Computed values

When lead cadmium sulfide (Pb3CdS4) (space group R-3m) is calculated with r²SCAN, the hole effective mass m_h* harmonically averaged over directions is 0.314 m_e.
We ran r²SCAN+rVV10 with HSE06 band edges on I4/mmm Dy2O2Te(101) on Fd-3m Si(111) (remark: 4f levels left out) and found that its conduction band step from Si to Dy2O2Te is 0.47 eV.
We ran GGA-PBEsol on Mn3B4 (space group Immm) and found that its Drude plasma energy ħω_p in the majority-spin channel is 2.9 eV, its density of states at the Fermi energy in the majority spin channel is 0.46 per eV per atom, its λ_ep for majority-spin carriers is 0.88, its transport e-ph coupling strength of majority-spin electrons is 0.91, its ħω_p (minority spin) is 3.1 eV and its minority-spin density of states at the Fermi level is 0.24 per eV per atom.
We ran r²SCAN+rVV10 on GeSiC (space group P-3m1) and found that its lattice parameter a is 3.046 angstrom, its cell length c is 11.03 angstrom, its mass density is 4.224 g/cm³ and its mean nearest-neighbor separation is 1.913 angstrom.
We ran r²SCAN with spin–orbit coupling on CB electrons in strontium lutetium oxide (Sr3Lu4O9) (space group R32) and found that its highest power factor normalised by the relaxation time at 300 K is 2.8 ×10¹⁰ W/(m K² s), its highest power factor normalised by the relaxation time at 600 K is 7.1 ×10¹⁰ W/(m K² s) and its highest power factor normalised by the relaxation time at 900 K is 11 ×10¹⁰ W/(m K² s).
We ran r²SCAN on intermetallic La8IrIn2 (space group C2/m) and found that its distance between the nearest lanthanum and iridium atoms is 2.77 angstrom, its La–La nearest-neighbor distance is 3.14 angstrom and its distance between the nearest lanthanum and indium atoms is 3.42 angstrom.
When Ti2LiAl3 (space group Cmmm) is calculated with HSE (remark: doubtful: it includes the strain energy of another functional's geometry), the E_f is -0.3 eV per atom.
We ran evGW0@r²SCAN on barium tantalum oxide (Ba2Ta2O7) (space group Imma) and found that its calculated band-gap energy is 4.8 eV.
When intermetallic BaSr2LaIn4 (space group R-3m) is calculated with r²SCAN, the Ba 5d projected DOS at the Fermi level (states/eV per Ba atom) is 0.40, the Sr 4d projected DOS at the Fermi level (states/eV per Sr atom) is 0.57, the La 5d projected DOS at the Fermi level (states/eV per La atom) is 0.84, the La 4f projected DOS at the Fermi level (states/eV per La atom) is 0.17, the In 5s projected DOS at the Fermi level (states/eV per In atom) is 0.039 and the In 5p projected DOS at the Fermi level (states/eV per In atom) is 0.63.
We ran r²SCAN with spin–orbit coupling on hole transport in sodium copper oxide (NaCuO) (space group I4/mmm) (remark: The holes are so heavy that they may hop rather than move in bands, which the calculation assumes) and found that its Seebeck coefficient S at T = 900 K and doping concentration 1e+18 cm⁻³ is 864 uV/K, its Seebeck coefficient S at T = 900 K and doping concentration 1e+19 cm⁻³ is 675 uV/K, its Seebeck coefficient S at T = 900 K and doping concentration 1e+20 cm⁻³ is 477 uV/K and its Seebeck coefficient S at T = 900 K and doping concentration 1e+21 cm⁻³ is 280 uV/K.
We ran HSE on O on Sb's site in Ga3AlSb4 (space group P-43m) and found that its E(+/-) - E_VBM is 0.62 eV and its E_CBM - E(+/-) is 0.44 eV.
When a Mg-on-Ru antisite defect in lithium magnesium ruthenium hydride (LiMg2RuH7) (space group P6_3/mmc) (assuming phase equilibrium with the bulk decomposition products) is calculated with r²SCAN with HSE06 band edges, the defect formation energy E^f for a mid-gap Fermi level is 1.96 eV.
When mercury(I) tungstate (space group C2/c) is calculated with r²SCANh, the calculated band-gap energy is 2.8 eV.
When intermetallic Hf5ZrZn6 (space group Immm) is calculated with r²SCAN, the 5d orbital population per Hf atom (occupied states) is 3.6, the barycentre of the filled part of the Hf 5d band referenced to the Fermi energy is -1.97 eV, the 4d orbital population per Zr atom (occupied states) is 3.5, the barycentre of the filled part of the Zr 4d band referenced to the Fermi energy is -1.79 eV, the 3d orbital population per Zn atom (occupied states) is 9.9 and the barycentre of the filled part of the Zn 3d band referenced to the Fermi energy is -7.42 eV.
We ran HSE on zirconium vanadium oxide (ZrV2O6) (space group Cm) and found that its calculated band-gap energy is 2.7 eV.
When intermetallic Zr5Ru4In (space group P4/mmm) is calculated with r²SCAN, the dip position in the reflection spectrum is 460 nm and the reflectivity at the dip wavelength is 49 %.